Calculated properties

r2SCAN predicts that CaF6Si (space group R-3, rhombohedral) (remark: doubtful) has a hole mass (harmonic mean over directions) of 8.483 m_e. HISS predicts that InGa2AlSb3As (space group P1) has a hole mass (harmonic mean over directions) of 0.149 m_e, a shear modulus (Hill average) of 37.05 GPa, a Young's modulus (Hill average) of 92.35 GPa, a highest zone-centre vibration of the computed cell of 334.1 cm⁻¹, an energy of mixing from In3AlSb3As and Ga3AlSb3As in the Cm structure of 6.486 meV/atom and a Poisson's ratio (Hill average) of 0.246. PBEsol predicts that F4K2O2Os (space group C2/m, monoclinic) (remark: doubtful: two programs disagree under PBEsol) has a hole mass (harmonic mean over directions) of 8.420 m_e. revTPSS gives O6SY2 (space group I-42m, tetragonal) (remark: doubtful) a hole mass (harmonic mean over directions) of 2.635 m_e. AM05 gives GaN6Sc2Y3 (space group P3m1, trigonal) (remark: doubtful: the gap is so narrow that the bands may be inverted) a hole mass (harmonic mean over directions) of 0.558 m_e. r2SCAN gives HgPb3Se5Sn (space group Cm, monoclinic) a hole mass (harmonic mean over directions) of 0.279 m_e. BLYP gives Mg2O4Si (space group P-3m1, trigonal) a hole mass (harmonic mean over directions) of 3.443 m_e. r2SCAN gives PtRb2 (space group Fm-3m, cubic) (remark: doubtful) a hole mass (harmonic mean over directions) of 6.341 m_e. PBEsol gives Ca2PbSn3Te6 (space group C2, monoclinic) (remark: doubtful: it relaxed to a cell whose proportions differ from the given one's by over 8%) a hole mass (harmonic mean over directions) of 0.104 m_e, a shear modulus (Hill average) of 25.26 GPa, a Young's modulus (Hill average) of 63.67 GPa, a highest zone-centre vibration of the computed cell of 172.9 cm⁻¹, an energy of mixing from CaPb2Te3 and CaSn2Te3 in the Immm structure of 0.865 meV/atom and a Poisson's ratio (Hill average) of 0.260. PBEsol predicts that ordered Mg0.25Cd0.5Hg0.25S (space group I-42m, tetragonal) (uniaxially strained by +1.6% along [100], zero transverse strain) has a hole mass (harmonic mean over directions) of 0.368 m_e, a median energy of the optical transitions of 5.302 eV, an energy relative to the unstrained cell of 1.157 meV/atom and a uniaxial stress, positive in tension of 1.138 GPa. PBEsol predicts that Y2Se3 (space group P-3m1) (+1.5% shear strain between [1-100] and [0001]) has a hole mass (harmonic mean over directions) of 0.258 m_e, a median energy of the optical transitions of 4.260 eV, an energy relative to the unstrained cell of 0.690 meV/atom and a shear stress of 0.574 GPa. PBEsol predicts that ordered AlP0.875As0.125 (space group P3m1, trigonal) has a hole mass (harmonic mean over directions) of 0.407 m_e, a shear modulus (Hill average) of 43.17 GPa, a Young's modulus (Hill average) of 110.7 GPa, an elastic constant C11 of 148.8 GPa and an elastic constant C12 of 59.77 GPa. LAK predicts that BiCaLi (space group P4/nmm, tetragonal) has a hole mass (harmonic mean over directions) of 0.161 m_e. r2SCAN gives As2Be (space group C2/c, monoclinic) (+0.8% (001) biaxial strain) a hole mass (harmonic mean over directions) of 0.192 m_e, an energy relative to the unstrained cell of 1.069 meV/atom and a mean in-plane stress, positive in tension of 1.144 GPa. SCAN+rVV10 predicts that Mg2S4Si (space group P-3m1, trigonal) (uniaxial strain ε = -2% along [11-20]) has a hole mass (harmonic mean over directions) of 1.193 m_e. TM predicts that CdLiPtV (space group F-43m, cubic) has a hole mass (harmonic mean over directions) of 0.267 m_e. r²SCAN+rVV10 predicts that CSe2 (space group P42/mnm) (at 2 GPa) (remark: doubtful) has a hole mass (harmonic mean over directions) of 0.587 m_e. SCAN predicts that ordered GaP0.5As0.25Sb0.25 (space group Pmm2, orthorhombic) has a hole mass (harmonic mean over directions) of 0.133 m_e. r2SCAN gives ordered Na0.25Li0.75O (space group P-1, triclinic) (P-1-type order, 56% pairs of dissimilar atoms) (remark: doubtful) a hole mass (harmonic mean over directions) of 2.302 m_e. PBEsol gives ordered In0.8Ga0.2P (space group Imm2, orthorhombic) a hole mass (harmonic mean over directions) of 0.139 m_e, a shear modulus (Hill average) of 35.24 GPa, a Young's modulus (Hill average) of 90.45 GPa, a Poisson's ratio (Hill average) of 0.283 and a Vickers hardness (empirical estimate) of 5.322 GPa. r2SCAN predicts that As2BGa2P (space group Imm2, orthorhombic) (+1% (001) biaxial strain) has a hole mass (harmonic mean over directions) of 0.186 m_e, an energy relative to the unstrained cell of 1.984 meV/atom and a mean in-plane stress, positive in tension of 1.685 GPa. rev-vdW-DF2 predicts that Cd2O4S (space group P2/c, monoclinic) has a hole mass (harmonic mean over directions) of 0.531 m_e. HSEsol gives Al2BaGa2O7 (space group P63/m, hexagonal) (4.5 GPa) (remark: doubtful) a hole mass (harmonic mean over directions) of 2.042 m_e. r²SCAN-L predicts that ordered K2S0.5Se0.5 (space group C2/m, monoclinic) (remark: doubtful) has a hole mass (harmonic mean over directions) of 1.175 m_e.